DFT results

When indium selenide bromide (space group C2/m) is calculated with r2SCAN+rVV10, the nearest neighbours (In–Br) is 2.56 Å and the nearest neighbours (In–Se) is 2.60 Å.

When RbOsNbO6 (space group Cm) is calculated with r²SCAN, the nearest neighbours (Os–O) is 1.82 Å, the nearest neighbours (Nb–O) is 1.87 Å and the nearest neighbours (Rb–O) is 2.99 Å.

When KThO(AsO4) (space group C2/c) is calculated with r²SCAN, the nearest neighbours (As–O) is 1.69 Å, the nearest neighbours (Th–O) is 2.17 Å and the nearest neighbours (K–O) is 2.58 Å.

We ran r²SCAN on VNiP2 (space group Pnma) and found that its nearest neighbours (Ni–P) is 2.23 Å and its nearest neighbours (V–P) is 2.39 Å.